DFT results

Q: What does r2SCAN shifted to the HSE06 gap give for Fe1 Nb2 Pd1 Sn2 (space group I-42d)?
A: The computed onset above band gap is 0.79 eV, the onset of direct absorption at 10 per μm is 1.70 eV, the direct absorption at 589 nm is 76 per μm and the efficiency of an ideal solar cell 0.5 μm thick by direct absorption is 12.9 %.

Task: estimate the r2SCAN+rVV10 shifted to the HSE06 gap result for Ag2SnSiTe4 (space group Fmm2).
Answer: computed onset above band gap 0.70 eV, onset of direct absorption at 10 per μm 1.53 eV, direct absorption at 589 nm 25 per μm and efficiency of an ideal solar cell 0.5 μm thick by direct absorption 13.6 %

Task: estimate the r2SCAN shifted to the HSE06 gap result for N2 Se1 Te2 Y4 (space group C2/m).
Answer: computed onset above band gap 0.05 eV, onset of direct absorption at 10 per μm 3.07 eV, direct absorption at 589 nm 4.4 per μm and efficiency of an ideal solar cell 0.5 μm thick by direct absorption 30.4 %

Q: What does r2SCAN+rVV10 shifted to the HSE06 gap give for Cs1 Ge1 Lu1 S3 (space group P21/m)?
A: The computed onset above band gap is 0.13 eV, the onset of direct absorption at 10 per μm is 2.64 eV, the direct absorption at 589 nm is 3.8 per μm and the efficiency of an ideal solar cell 0.5 μm thick by direct absorption is 22.0 %.